Simulation summary

* Ca4Al6O13 in I-43m, cubic, V_O, Wyckoff position 2a (0, 0, 0): r2SCAN with HSE06 band edges (remark: further charges may be stable) zero-phonon line (ZPL) for hole capture at q = 0 3.80 eV, ⟨ħω⟩ (h⁺ capture, initial q = 0) 52 meV, vertical emission energy for radiative hole capture by the 0 state 3.07 eV
* amorphous CoWB (atomic ratio Co:W:B = 70:5:25): DFT-r2SCAN (remark: a learned potential made the glass) cv (harmonic, 100 K) 0.200 J/(g K), cv (harmonic, 150 K) 0.285 J/(g K), cv (harmonic, 200 K) 0.339 J/(g K), cv (harmonic, 250 K) 0.374 J/(g K), cv (harmonic, 300 K) 0.397 J/(g K), cv (harmonic, 400 K) 0.425 J/(g K)